DFT results

Task: estimate the DFT (r2SCAN) result for amorphous Co60B35W5 (remark: a learned potential made the glass).
Answer: density 8.837 g/cm³ and formation energy -0.022 eV/atom

Task: estimate the DFT (r2SCAN) result for the (110) surface of NaSr2AlP3 in C2/m (remark: may be polar).
Answer: surface energy 0.74 J/m²